When UPSe (space group P4/nmm) is calculated with r2SCAN, the modulus of rigidity (G) is 47.3 GPa, the elastic modulus is 120 GPa, the Poisson's ratio (μ) is 0.27, the mass per unit volume is 8.85 g/cm^3, the modulus of hydrostatic compression is 85.2 GPa and the Ranganathan–Ostoja-Starzewski anisotropy index is 0.30.
We ran r2SCAN on tetragonal Ru1 Sc1 Zr2 (space group P4mm, tetragonal) and found that its worst-axis resistivity scaling figure of merit ρ0 × λ is 28.3 ×10⁻¹⁶ Ω m².
When monoclinic C10H7N5O2 (space group Cc, monoclinic) is calculated with r2SCAN+rVV10, the ratio of bulk to shear moduli (K/G) is 2.15, the P-wave velocity VP is 3.75 km/s, the transverse acoustic velocity is 2.01 km/s, the average elastic wave velocity vm is 2.25 km/s, the θ_Debye is 309 K and the lower limit of lattice thermal conductivity is 0.93 W/m·K.
We ran r2SCAN+rVV10 on GeS(100) with a SnO2(110) overlayer and found that its W_sep is 0.65 J/m², its minimum atom–atom distance between film and substrate is 1.99 Å and its interface dipole potential is 1.10 eV.
We ran r2SCAN on tetragonal Li1 Pd2 Tl1 (space group I4/mmm, tetragonal) and found that its mean net atomic charge of Li from Bader analysis is 0.86 e, its mean net atomic charge of Pd from Bader analysis is -0.49 e and its mean net atomic charge of Tl from Bader analysis is 0.13 e.
We ran r2SCAN on orthorhombic B1 Mo1 Ru1 (space group Pnma, orthorhombic) and found that its stiffness coefficient c44 is 190 GPa, its stiffness coefficient c55 is 105 GPa and its stiffness coefficient c66 is 211 GPa.
We ran r2SCAN on rhombohedral Lu6 O12 W1 (space group R-3, rhombohedral) (at a temperature of 600 K) and found that its frequency below which phonons contribute 50% of κL is 49 cm^-1 and its frequency below which phonons contribute 90% of κL is 228 cm^-1.
When Mn2Fe3Rh2Ni3 (space group P4/mmm) is calculated with PBEsol (remark: without LO-TO splitting), the highest optical phonon frequency at Γ is 288 cm^-1.
When cubic Al1 Mn1 (space group Pm-3m, cubic) ((001) biaxial strain, ε = +1.6%) is calculated with HSE06, the calculated Eg is 0.00 eV.
We ran mBJ on Pb3SnSe2S2 (space group Pmm2) (1 + 1 superlattice) (remark: doubtful) and found that its directionally averaged hole effective mass (harmonic mean) is 0.171 m_0.
We ran GFN1-xTB (tight binding) on Si3GeSn2 (space group I-4m2) (+1% biaxial strain in the (001) plane) and found that its cell volume per atom is 25.9 A^3/atom.
We ran r2SCAN on Rh2PtZn4 (space group I4/mmm) and found that its interband ε2 at 0.5 eV is 39, its interband ε2 at 0.75 eV is 17, its interband ε2 at 1 eV is 26, its interband ε2 at 1.25 eV is 29, its interband ε2 at 1.5 eV is 27 and its interband ε2 at 2 eV is 29.
We ran r2SCAN on La3RhZn (space group C2/m) and found that its density of electronic states at εF is 0.71 per eV per atom.
We ran PBEsol on the tetragonal Ag2 Ca1 La1 O4 (103) surface (space group P4/mmm, tetragonal) (remark: perhaps lowered by a distortion) and found that its surface energy per unit area is 0.44 J/m².
We ran r2SCAN on Sc2Ga3Al (space group P63/mmc) and found that its real part of the dielectric function at 633 nm is 5.1 and its imaginary part of the dielectric constant at a wavelength of 633 nm is 28.
We ran r2SCAN, against HSE06's band edges on Cr on Ga's site in GaAl7O12 (space group R-3) and found that its donor depth below Ec is 5.44 eV, its EA − EV is 6.31 eV and its deepest defect energy level (above the VBM or below the CBM, whichever is closer) is 1.96 eV.
When an Au dopant on a Zr site in scheelite-type ZrSiO4 (with 25% gold) is calculated with PBEsol, the total spin magnetic moment of the cell is 1 Bohr magnetons and the maximum local spin moment is 0.373 Bohr magnetons.
When CsCl-type RhAl ((111) biaxial strain, ε = +1%) is calculated with r2SCAN, the lowest zone-centre optic mode frequency (negative when imaginary) is 273.2 cm^-1.
We ran HSE06 on monoclinic As1 In5 N1 P2 Sb1 (space group Cm, monoclinic) and found that its calculated Eg is 0.00 eV.
When trigonal Ca2 O3 Sr1 (space group P-3m1, trigonal) is calculated with r2SCAN+rVV10, the total magnetic moment per atom is 0.00 Bohr magnetons per atom.
When tetragonal Ba1 P4 Pd2 (space group I4/mmm, tetragonal) is calculated with r2SCAN, the stiffness coefficient c11 is 145 GPa, the stiffness coefficient c12 is 74.3 GPa, the stiffness coefficient c13 is 73.1 GPa, the stiffness coefficient c33 is 138 GPa, the stiffness coefficient c44 is 44.3 GPa and the stiffness coefficient c66 is 27.0 GPa.
When p-type carriers in orthorhombic Ba1 In4 Ir1 (space group Pmma, orthorhombic) is calculated with r2SCAN + SOC (remark: The undoped crystal's own electrons and holes change the coefficient by 10 μV/K or more up to 10²⁰ per cm³ at 300 K, up to 10²¹ at 600 K and up to 10²¹ at 900 K, and the second set's often at heavier doping and lower temperature too. Those values hang on the overlap, and on giving electrons and holes the same relaxation time. HSE06 gives these bands no gap), the peak thermoelectric power factor per relaxation time at 300 K is 1.1 ×10¹⁰ W/(m K² s), the peak thermoelectric power factor per relaxation time at 600 K is 3.4 ×10¹⁰ W/(m K² s) and the peak thermoelectric power factor per relaxation time at 900 K is 4.9 ×10¹⁰ W/(m K² s).
We ran r2SCAN on PdSnF6 (space group R-3) and found that its root mean square atomic displacement (Pd, ∥ c, 298 K) is 0.089 Å, its Pd RMS displacement ⊥ c at 298 K is 0.095 Å, its root mean square atomic displacement (Sn, ∥ c, 298 K) is 0.084 Å, its Sn RMS displacement ⊥ c at 298 K is 0.091 Å, its root mean square atomic displacement (F, ∥ c, 298 K) is 0.132 Å and its F RMS displacement ⊥ c at 298 K is 0.124 Å.
We ran r2SCAN on BaPt2AlSn (space group P21/m) and found that its E_f is -0.89 eV/atom.